Calculated properties

- TaNbTe$_8$ (#89): MACE-MPA-0 (machine-learned potential) lowest optical phonon at the zone centre (negative if imaginary) 65.00 cm⁻¹
- Ag3Co(CN)6 (P-31m): r2SCAN volume 17.8 Å³/atom